First-principles data

DFT (PBE) predicts that B2 CoFe (Pm-3m) has a volume of the conventional unit cell of 23.03 Å³, a number of atoms in the cell of 2 and a volume per atom of 11.52 Å³. DFT (r2SCAN) predicts that Ga4Al4N5As3 (P3m1) has a volume of the conventional unit cell (16 atoms) of 239.1 Å³ and a volume per atom of 14.94 Å³. DFT (r2SCAN) predicts that Sc2Pd3PtZn3 (Cm) has a volume of the conventional unit cell (18 atoms) of 280.5 Å³ and a volume per atom of 15.59 Å³. DFT (LDA) predicts that MnFe2Si (Fm-3m) has a volume of the conventional unit cell (16 atoms) of 163.6 Å³. DFT (PBEsol) gives Pt2CuAl (P4/mmm) a volume of the conventional unit cell (Z = 1) of 54.43 Å³. r2SCAN+rVV10 gives Na2MgF4 (Pbca) a volume of the conventional unit cell (28 atoms) of 335.2 Å³. MACE-MPA-0 (machine-learned potential) predicts that Ca2IrO4 (I4/mmm) has a volume of the conventional unit cell (Z = 2) of 182.9 Å³. optB86b-vdW predicts that La2C (R-3m) has a volume of the conventional unit cell (hexagonal axes, Z = 3) of 241.9 Å³ and a volume per atom of 26.88 Å³. hybrid DFT (HSE06) gives NZP-type calcium titanium phosphate a volume of the conventional unit cell (hexagonal axes, Z = 3) of 1358 Å³. SevenNet-0 (machine-learned potential) gives vanadium trioxide (Pnma) a volume of the conventional unit cell (Z = 4) of 197.5 Å³ and a volume per atom of 9.877 Å³. DFT (PBE) gives Fe (I4/mmm) a volume of the conventional unit cell of 21.52 Å³ and a number of atoms in the cell of 2. hybrid DFT (HSE06) gives Ca2BiNbO6 (C2/m) a volume of the conventional unit cell (20 atoms) of 277.3 Å³.